Simulation summary

Crystal	Symmetry	System	Functional	Magnetization M [μB/atom]
orthorhombic Rh4NiFe	Pmmm	-	r²SCAN	0.06
Ni3Co4Ag	Cm	-	PBEsol	1.05
tetragonal BiCeOS2	P4/nmm	-	r²SCAN+rVV10	0.16
monoclinic Ti9Al2Ni4O25	P21	-	r²SCAN+U	0.00
CsCeGeSe4	P21	-	r²SCAN+rVV10	0.14
monoclinic Pt3Cu3Co2	Pm	constrained to the Co2Cu3Ni3 lattice	r²SCAN	0.54
hexagonal Sn6Fe6Zr	P6/mmm	-	r²SCAN	0.00
monoclinic CoFe7	C2/m	-	r²SCAN	2.54
tetragonal CoVSrP2	I-4m2	(100) face, 3.8 Å thick layer	PBEsol	0.43
trigonal ZrAl2S5	P-3m1	-	r²SCAN+rVV10	0.00
La2CuRhO6	P-1	-	r²SCAN+U	0.20
monoclinic UCs2Cl5F	Cm	-	r²SCAN+U	0.22